First-principles data

r2SCAN+U predicts that monoclinic La2FeMoO6 (P21/c) has a theoretical Kane energy E_P of the lowest direct interband transition of 0.06 eV, a theoretical absorption onset offset E_onset − E_g of 0.22 eV, a birefringence Δn at 589 nm of 0.096 and an index of refraction n for 589 nm light of 1.97. DFT-r2SCAN predicts that monoclinic Tl3SbBr6 (P21/c) has a theoretical Kane energy E_P of the lowest direct interband transition of 1.51 eV.